First-principles data

ScAl3C3 in P63/mmc by PBE => calculated bandgap energy 0.00 eV
AuI in F-43m by PBEsol => calculated bandgap energy 0.00 eV